Crystal, Symmetry, Functional, Result
tetragonal RbTaO3, -, DFT-r2SCAN, cell volume 66.45 Å³; number of formula units Z 1
Sc2Zr3IrPt2, Cmcm, DFT-r2SCAN, cell volume V 625.9 Å³; number of atoms in the cell 32
ZrCu4Ga, F-43m, DFT-HSE06, cell volume 337.2 Å³; number of formula units Z 4
CdYCu4, F-43m, DFT (LDA), volume of the unit cell 343.2 Å³; number of formula units Z 4
Ga3AlNAs3, Pm, DFT-PBEsol, cell volume V 152.7 Å³; number of atoms in the cell 8
SrWN3, P1, DFT-r2SCAN, unit cell volume 143.6 Å³; number of atoms in the cell 10
SnWO5, Pm, DFT-PBE, conventional cell volume 96.76 Å³; number of atoms in the cell 7; volume per atom 13.82 Å³
SnPtSSe3, Pm, r2SCAN+D3(BJ), volume of the conventional unit cell (6 atoms) 137.1 Å³; volume per atom 22.84 Å³
Ru2Rh, Cmcm, PET-OMat-S (machine-learned potential), unit cell volume (Z = 4) 166.1 Å³; volume per atom 13.84 Å³
alpha-Sn, Fd-3m, DFT (LDA), cell volume V 274.4 Å³; number of atoms in the cell 8
CuRh5Al9, R3, DFT-r2SCAN, "unit-cell volume (hexagonal axes, 45 atoms) 684.7 Å³"
Hf2Al3C4, P63/mmc, DFT (LDA), cell volume V (Z = 2) 204.3 Å³; volume per atom 11.35 Å³
WTi4C5, P-6m2, optB86b-vdW, unit cell volume (10 atoms) 106.2 Å³
CuAl2PSe2, I-4m2, DFT-PBEsol, unit cell volume 251.9 Å³; number of formula units Z 2
CSi7, Cm, DFT-PBEsol, cell volume V 274.8 Å³; number of formula units Z 2; volume per atom 17.18 Å³
BaGa4, I4/mmm, PET-MAD-S 1.6 (machine-learned potential), volume of the unit cell 222.6 Å³; number of atoms in the cell 10
ScTi4In5, P4/mmm, DFT-PBEsol, cell volume (10 atoms) 189.7 Å³; volume per atom 18.97 Å³
CsCl-type ScRu, -, RPBE, unit-cell volume 33.90 Å³; number of formula units Z 1
HfTaWSn, Pm, DFT-PBEsol, unit cell volume 151.5 Å³; number of atoms in the cell 8; volume per atom 18.94 Å³
Sn2S3Se, P3m1, PBE+D3(BJ), unit-cell volume (6 atoms) 140.3 Å³
Ba2NF, R-3m, PET-MAD-S 1.6 (machine-learned potential), unit cell volume (hexagonal axes) 277.9 Å³; number of formula units Z 3; volume per atom 23.15 Å³
α-GeS, -, DFT (LDA), unit cell volume 150.9 Å³; number of atoms in the cell 8
rock-salt PbS, Fm-3m, DFT (LDA), cell volume 199.7 Å³; number of atoms in the cell 8
Ga3AlN4, Pm, GFN1-xTB (tight binding), volume of the unit cell 102.4 Å³; number of formula units Z 1